{"compound": "MgBe2H6", "space_group": "No. 4", "method": "r2SCAN meta-GGA", "calculated E_gap [eV]": 5.21}